First-principles data

Task: estimate the PBEsol result for the scandium zinc oxide Sc₂ZnO₄ (R3m) (at 12 GPa).
Answer: V/N 11.3 Å^3/atom

Task: estimate the r2SCAN result for AgCu2PdF8 (C2/m).
Answer: average phonon frequency ⟨ω⟩ 234 1/cm, Debye temperature θD from the average phonon frequency 448 K, largest phonon band gap 0 1/cm, E_ZPE 43.5 meV atom⁻¹ and heat capacity per unit mass at constant volume and 298 K 0.534 J/(g K)

Task: estimate the r2SCAN result for Ti2GaC MAX phase (P63/mmc).
Answer: root-mean-square Fermi speed ⟨v_F²⟩^(1/2) 4.97 10⁵ m/s, plasma frequency along the a axis 4.54 eV, plasma frequency for light polarized along b 4.54 eV and plasma frequency for light polarized along c 1.96 eV

Q: What does r2SCAN give for FeCo7 (P4/mmm)?
A: The Fe 3d PDOS per atom integrated over occupied states is 6.7, the occupied Fe 3d band center relative to the Fermi level is -3.07 eV, the Co 3d PDOS per atom integrated over occupied states is 7.8 and the occupied Co 3d band center relative to the Fermi level is -2.85 eV.

Task: estimate the r2SCAN result for LiAgP2 (Cc).
Answer: energy above the convex hull 82 meV atom⁻¹, cohesive energy Ec 3.08 eV/atom and density 4.10 g/cm³

Q: What does r²SCAN+rVV10 give for InSn2Te3 (Immm)?
A: The In 5s PDOS per atom integrated over occupied states is 1.5, the occupied In 5s band center relative to the Fermi level is -4.61 eV, the In 5p PDOS per atom integrated over occupied states is 1.6, the Sn 5s PDOS per atom integrated over occupied states is 1.9, the occupied Sn 5s band center relative to the Fermi level is -6.39 eV and the Sn 5p PDOS per atom integrated over occupied states is 2.0.

Q: What does r2SCAN give for Gd₃CuSiS₇ (P6₃)?
A: The main component Vzz of the EFG tensor at Gd is -10.5 ×10²¹ V/m², the electric field gradient asymmetry η at the gadolinium nucleus is 0.84, the magnitude of the Gd quadrupole coupling constant is 323 MHz, the highest-frequency Gd NQR line is 180 MHz, the main component Vzz of the EFG tensor at Cu is 8.76 ×10²¹ V/m² and the electric field gradient asymmetry η at the copper nucleus is 0.00.

Q: What does r2SCAN give for the Fe-Rh-Zn compound Fe₃Rh₄Zn (Pmmm)?
A: The C44 is 73.7 GPa, the C55 is 124 GPa and the C66 is 120 GPa.

Q: What does HSE06 give for the vanadium boride VB (Pnma)?
A: The density of states within about 0.2 eV of the Fermi energy is 0.164 states/eV per atom.

Q: What does r2SCAN give for a sodium interstitial defect in a-Si₄₀N₄₀O₂₀ (site-averaged value, EF = Ev, μ(Na) = E(bcc Na) per atom) (remark: the same calculation in HSE06 failed its lab check in oxides; a learned potential made the glass)?
A: The defect formation energy (q = +1) is -2.64 eV and the defect formation energy (q = 0) is 0.18 eV.

Q: What does r2SCAN give for the La-Fe-Ru compound LaFeRu (Imma)?
A: The first-neighbor distance r(Fe–Fe) is 2.58 Å, the dNN(Fe–Ru) is 2.69 Å and the dNN(La–Ru) is 3.10 Å.

Q: What does RPA@PBEsol give for the Co-Cu compound Co₅Cu (P-6m2) (remark: doubtful: it includes the strain energy of another functional's geometry)?
A: The enthalpy of formation is 0.03 eV/atom.

Q: What does r2SCAN give for ordered CaMg₀.₅Zn₁.₅In₂ (P-4m2)?
A: The Drude plasma frequency is 5.39 eV, the root mean square (RMS) electron velocity on the Fermi surface is 8.30 ×10⁵ m/s, the ρ0λ product is 14.9 ×10⁻¹⁶ Ω m², the smallest intraband plasma frequency is 3.75 eV, the maximum plasma frequency is 6.04 eV and the ρλ product along the best axis is 12.2 ×10⁻¹⁶ Ω m².

Q: What does HSE06 give for a nitrogen-for-oxygen substitution complexed with a titanium-for-indium substitution in c-In₂O₃ (remark: N_O–Ti_In(+5) may not be converged; shallow levels aren't counted)?
A: The highest stable charge state is 5 e.

Task: estimate the r²SCAN with HSE06 band edges result for an oxygen-for-phosphorus substitution in ordered BeSiAs₀.₅P₁.₅ (C2) (2b lattice site, (x, y, z) = (0, 0.23, 0.5), growth limit where this defect forms most easily).
Answer: formation energy (EF = Eg/2) 3.04 eV

Q: What does r2SCAN give for the Mg-Pt-Ag compound Mg₆Pt₅Ag (P2/m)?
A: The average Mg Bader charge is 1.61 e, the average Pt Bader charge is -1.78 e and the average Ag Bader charge is -0.78 e.